Q: What does DD-RSH-CAM give for HoAgSeS (P3m1) (remark: 4f levels left out)?
A: The calculated band gap by DD-RSH-CAM is 3.15 eV.